Computed values

[r²SCAN] TaUKO6 (Imma): minimum Ta–O interatomic distance = 1.95 Å, minimum U–O interatomic distance = 2.06 Å, minimum K–O interatomic distance = 2.82 Å
[r²SCAN] Ni7Gd3B2 (P6_3/mmc): volume = 13.2 Å^3/atom
[r²SCAN] PuCa2SrO6 (R3): on-site magnetic moment m_Pu = 2.07 μ_B
[r²SCAN+rVV10] 2H-TaSe2 (P6_3/mmc), antimony on the selenium site, 1 out of 16 (remark: doubtful: the cells may differ in a second way, such as a distortion that only some of them made, so their differences needn't come from the stated change): DOS within ~0.4 eV of EF = 0.616 states/eV per atom